First-principles data

SrTa$_{2}$O$_{6}$ (C2/m) | r²SCAN | unit cell volume (Z = 2): 264.6 Å³ | volume per atom: 14.70 Å³
CaLaN$_{4}$ (C2) | PBEsol | unit cell volume (Z = 2): 162.4 Å³
NaSrIrH6 (P3m1) | TM | unit cell volume (Z = 1): 98.78 Å³ | volume per atom: 10.98 Å³
ScGa$_{4}$AlN$_{6}$ (Cm) | PBE | unit cell volume: 288.3 Å³ | number of atoms in the cell: 24 | volume per atom: 12.01 Å³
InAlBSb3 (Imm2) | LDA | unit cell volume (12 atoms): 314.6 Å³
BaLaIn$_{2}$Sn$_{2}$ (P$\bar{3}$m1) | r²SCAN | unit cell volume (Z = 1): 198.6 Å³
Heusler VCo$_{2}$Al | r²SCAN+rVV10 | unit cell volume: 185.8 Å³ | number of atoms in the cell: 16 | volume per atom: 11.61 Å³
cubic LaAlO3 (Pm-3m) | LDA | unit cell volume (5 atoms): 52.50 Å³
ScCo$_{6}$As$_{4}$ (P$\bar{6}$m2) | PBE | unit cell volume (11 atoms): 143.3 Å³
FrBiBr6 (R-3) | HSE06 | unit cell volume (hexagonal axes, Z = 3): 975.5 Å³
PI3 (R-3) | rev-vdW-DF2 | unit cell volume (hexagonal axes): 883.2 Å³ | number of formula units Z: 6 | volume per atom: 36.80 Å³
Pt3In2 (Pnma) | r²SCAN | unit cell volume: 1108 Å³ | number of formula units Z: 12
Gd1 O4 Zr1 (Pbam, orthorhombic) | r²SCAN | unit cell volume (24 atoms): 282.5 Å³
AuLiF$_{6}$ (R$\bar{3}$) | r²SCAN+SOC | unit cell volume (hexagonal axes): 291.5 Å³ | number of formula units Z: 3
GaLu$_{3}$O$_{6}$ (R3) | MACE-MPA-0 (machine-learned potential) | unit cell volume (hexagonal axes): 379.6 Å³ | number of formula units Z: 3
ZnRu$_{2}$B$_{2}$ (P4/mbm) | r²SCAN | unit cell volume: 102.2 Å³ | number of atoms in the cell: 10
BaCoGa$_{4}$ (Pmma) | r²SCAN | unit cell volume: 241.2 Å³ | number of formula units Z: 2 | volume per atom: 20.10 Å³
SnMg$_{7}$S$_{6}$Se$_{2}$ (P3m1) | PET-MAD-S 1.6 (machine-learned potential) | unit cell volume: 396.0 Å³ | number of formula units Z: 1 | volume per atom: 24.75 Å³
ScTi$_{3}$N$_{5}$ (P$\bar{1}$) | r²SCAN | unit cell volume (18 atoms): 205.6 Å³
stannite Cu$_{2}$ZnGeTe$_{4}$ | vdW-DF-cx | unit cell volume: 437.6 Å³ | number of atoms in the cell: 16
ordered LiRhSe$_{1.5}$S$_{0.5}$ (P3m1) | r²SCANh | unit cell volume: 139.0 Å³ | number of atoms in the cell: 8 | volume per atom: 17.38 Å³
Si$_{3}$Se$_{4}$ (Pbam) | r²SCAN (remark: doubtful: it relaxed to a cell whose proportions differ from the given one's by over 8%) | unit cell volume (Z = 2): 322.2 Å³
LiGeVTe$_{3}$ (P2$_{1}$/m) | r²SCAN+rVV10 | unit cell volume: 303.7 Å³ | number of formula units Z: 2 | volume per atom: 25.31 Å³
Na$_{2}$PbI$_{4}$ (Imma) | PBEsol | unit cell volume (Z = 4): 1041 Å³
TaPd$_{2}$P$_{2}$ (P$\bar{3}$m1) | PBEsol | unit cell volume: 76.93 Å³ | number of atoms in the cell: 5
ordered In$_{0.5}$Ga$_{2.5}$PBi$_{2}$ (P3m1) | r²SCAN | unit cell volume (12 atoms): 345.4 Å³
RuCo$_{4}$Al$_{4}$Si (Amm2) | PBEsol | unit cell volume: 229.9 Å³ | number of formula units Z: 2
rock-salt BaS (Fm$\bar{3}$m) | r²SCAN+rVV10 | unit cell volume: 261.5 Å³ | number of atoms in the cell: 8
Ti$_{5}$Rh (C2/m) | r²SCAN | unit cell volume (12 atoms): 194.7 Å³
Cu$_{2}$CdSnTe$_{3}$S (Cm) | HISS | unit cell volume (16 atoms): 442.8 Å³
Y2C2HCl (C2/m) | r²SCAN+rVV10 | unit cell volume: 391.4 Å³ | number of formula units Z: 4
Y3RuIn3Sn2 (P-62m) | r²SCAN | unit cell volume (9 atoms): 218.5 Å³